Computed values

r2SCAN meta-GGA predicts that trigonal Ta$_{2}$CO [P$\bar{3}$m1] has a mean atomic volume of 11.3 A^3/atom.

HSE06 + SOC predicts that InAs0.625Sb0.375/In0.9375Ga0.0625As0.5Sb0.5 on In0.625Ga0.375Sb(001) (remark: a layer has next to no gap) has a conduction-band offset (second layer minus the first layer) of 0.111 eV, a valence-band offset (first layer minus the second layer) of -0.011 eV, a theoretical energy gap of the first layer of -0.144 eV and a theoretical energy gap of the second layer of -0.044 eV.

DFT (PBEsol) gives tetragonal Zn$_{5}$AgSi [P4/mmm] a bulk modulus of 92 GPa.

HSE06 hybrid DFT predicts that Y2TiMoO8 [I-4, tetragonal] has a theoretical smallest valence-to-conduction band separation at the same k-point of 3.89 eV and a theoretical band gap in the presence of spin-orbit coupling of 3.82 eV.

r2SCAN meta-GGA gives tetragonal La$_{2}$ScPt$_{4}$Sn$_{3}$ [P$\bar{4}$m2] a mean imaginary part of the interband dielectric function from 800 to 2500 nm of 33.

r2SCAN meta-GGA predicts that CoAlGe [Pnma] has a mean atomic volume of 14.2 A^3/atom.

HSE06 hybrid DFT gives rhombohedral La$_{3}$BiSn$_{4}$O$_{14}$ [R$\bar{3}$m] a theoretical E$_{gap}$ of 4.54 eV.

r2SCAN meta-GGA predicts that BaNi5Ga3 [Cmcm] has a shortest Ni–Ga bond length of 2.32 Å, a distance between nearest nickel atoms of 2.42 Å and a shortest Ba–Ga bond length of 3.28 Å.

r2SCAN meta-GGA predicts that orthorhombic MgZn$_{5}$S$_{6}$ [Pmm2] has an E$_{form}$ of -1.10 eV/atom.

r2SCAN meta-GGA predicts that tetragonal MnPt$_{6}$Sn [P4/mmm] has an unscreened Drude plasma frequency ħω_p of 4.53 eV, a lowest principal unscreened plasma frequency of 4.43 eV, an energy of the lowest-lying plasmon of 23.41 eV, a plasmonic quality factor −ε$_{1}$/ε$_{2}$ at 633 nm of 0.07, a solar absorptance at zero transmittance of 39 % and a daylight transmission at 10 nm thickness of 15 %.

r2SCAN+rVV10 predicts that Fm-3m KF(100) on Fm-3m SrO(100) has a work per unit area to separate the interface into two free surfaces of 0.884 J/m2, a minimum atom–atom distance between film and substrate of 2.60 Å and an interface dipole of -1.10 eV.

r2SCAN meta-GGA predicts that orthorhombic ordered Hf$_{0.75}$Ti$_{0.25}$N [Cmmm] has a bulk modulus of 276 GPa.

r2SCAN+rVV10 gives orthorhombic LiScZrON$_{2}$ [Imm2] a theoretical smallest valence-to-conduction band separation at the same k-point of 2.20 eV.

r2SCAN meta-GGA gives orthorhombic CaInCl$_{3}$ [Cmcm] a m$_{h}$* (harmonic average over directions) of 1.653 m_0.

r2SCAN meta-GGA gives triclinic ordered Si$_{0.5}$Ge$_{0.5}$ [P1] an a-axis lattice constant of 3.926 Å, a lattice constant b of 6.789 Å and a lattice parameter c of 11.75 Å.

MACE-MPA-0 (machine-learned potential) gives trigonal Ta$_{2}$Os [P$\bar{3}$m1] a modulus of rigidity (Hill average) of 88.18 GPa, a Young's modulus (Voigt–Reuss–Hill average) of 241.4 GPa, an elastic stiffness constant C$_{11}$ of 437.4 GPa, an elastic stiffness constant C$_{12}$ of 287.7 GPa, an elastic stiffness constant C$_{13}$ of 205.6 GPa and an elastic stiffness constant C$_{33}$ of 488.4 GPa.

r2SCAN + SOC gives p-type carriers in triclinic BaSi$_{7}$P$_{10}$ [P1] (remark: The undoped crystal's own electrons and holes change the coefficient by 10 μV/K or more up to 10¹⁸ per cm³ at 900 K, and the second set's often at heavier doping and lower temperature too. Those values hang on the gap, and on giving electrons and holes the same relaxation time. r2SCAN usually makes a gap too narrow. HSE06 gives these bands a gap of 1.38 eV) a (S²σ/τ)_max at T = 300 K of 9.4 ×10¹⁰ W/(m K² s), a (S²σ/τ)_max at T = 600 K of 14 ×10¹⁰ W/(m K² s) and a (S²σ/τ)_max at T = 900 K of 15 ×10¹⁰ W/(m K² s).

r2SCAN meta-GGA predicts that the (10-11) surface of LaZnAsO [R-3m] (ending in Zn over As and O, from the bulk band edges) has a surface electron affinity (EA) of 2.67 eV.

r2SCAN+rVV10 gives rhombohedral MgSO$_{3}$·6H$_{2}$O [R3] a zz component of the Mg electric-field-gradient tensor in its principal axis system of 0.045 ×10²¹ V/m², a η$_{Q}$(Mg) of 0.00, an abs(C$_{Q}$) for Mg of 0.216 MHz, a Mg NQR frequency ν$_{NQR}$ (highest line) of 0.065 MHz, a zz component of the S electric-field-gradient tensor in its principal axis system of -21.5 ×10²¹ V/m² and a η$_{Q}$(S) of 0.00.

r2SCAN meta-GGA predicts that the (101) surface of tetragonal Nb$_{2}$RhPt [I4/mmm] (outermost layer half a plane of Rh, subsurface Nb) has an outward displacement of the outermost Rh atoms relative to the slab centre of -0.22 Å.

r2SCAN shifted to the HSE06 gap gives orthorhombic CuP$_{4}$N$_{7}$ [Pmn2$_{1}$] a n$_{a}$(589 nm) of 2.10, a n (E ∥ b, λ = 589 nm) of 2.07 and a RI at 589 nm (along c) of 1.98.

r2SCAN meta-GGA gives orthorhombic SrAu$_{2}$In$_{2}$ [Pnma] an unscreened Drude plasma frequency ħω_p of 3.87 eV, a lowest principal unscreened plasma frequency of 3.38 eV, an energy of the lowest-lying plasmon of 11.05 eV, a plasmonic quality factor −ε$_{1}$/ε$_{2}$ at 633 nm of 0.96, a solar absorptance at zero transmittance of 32 % and a daylight transmission at 10 nm thickness of 36 %.

r2SCAN+rVV10 with HSE06 band edges predicts that Im-3m Mo(110) on P4/nmm LaOCl(001) (remark: this method failed a lab check: a barrier's change between two metals on one substrate) has a Schottky barrier Φ$_{n}$ of 1.47 eV and a Schottky barrier Φ$_{p}$ of 4.14 eV.

r2SCAN+rVV10 predicts that tetragonal ordered Sn$_{2.5}$Ge$_{0.5}$Sb$_{2}$ [I4/mmm] has a bulk modulus of 62 GPa.

r2SCAN and r2SCAN+rVV10 gives orthorhombic Y$_{2}$Te$_{2}$S [Ibam] an ε$_{inf}$ of 8.41, an ε$_{0}$ − ε$_{∞}$ of 11.4, an index of refraction (n) of 2.90, a birefringence Δn of 0.145, an optical reflectivity at photon energies below E$_{g}$ of 0.237 and an electronic polarizability volume of 24.8 Å³ per formula unit.

HSE06 + SOC gives CrP2 [C2/m] an intrinsic conductivity per unit relaxation time (σ/τ) at T = 300 K of 79 ×10¹⁸ per Ω m s, an intrinsic conductivity per unit relaxation time (σ/τ) at T = 600 K of 79 ×10¹⁸ per Ω m s and an intrinsic conductivity per unit relaxation time (σ/τ) at T = 900 K of 80 ×10¹⁸ per Ω m s.

r2SCAN+rVV10 predicts that monoclinic La$_{6}$SbAs$_{3}$Te$_{2}$ [C2/m] has a ⟨q$_{Bader}$⟩(La) of 1.61 e, a ⟨q$_{Bader}$⟩(Sb) of -1.63 e, a ⟨q$_{Bader}$⟩(As) of -1.77 e and a ⟨q$_{Bader}$⟩(Te) of -1.34 e.

r2SCAN meta-GGA predicts that the Se 3d XPS peak of orthorhombic manganese selenate [Cmcm] (reference: 2H-NbSe2, in space group 194) has a BE relative to the VBM of 58.72 eV, a core-level binding energy shift of 5.62 eV, an initial-state contribution to the binding energy shift of 4.18 eV and a screening correction to the initial-state core-level shift of 1.44 eV.

r2SCAN+rVV10 gives tetragonal KIn$_{2}$I$_{3}$ [I4/mmm] a mean atomic volume of 41.5 A^3/atom.

r2SCAN+rVV10 with HSE06 band edges predicts that vanadium on the W site in 2H-tungsten ditelluride has a (0/-) defect level above the top of the valence band of 0.33 eV and a (0/-) defect level below the bottom of the conduction band of 0.91 eV.

r2SCAN meta-GGA gives ScMg2Ag8 [C2/m] a DOS at the Fermi level of 0.31 per eV per atom.

DFT (PBEsol) predicts that triclinic zinc orthovanadate [P$\bar{1}$] (at a pressure of 5 GPa) has a lowest ω$_{opt}$(Γ) (< 0 if imaginary) of 34.19 1/cm.